formula  symmetry  theory  volume of the conventional unit cell [Å³]  number of formula units Z
AsBa₂HgSb  P2₁/m  DFT-PBEsol  352.7  2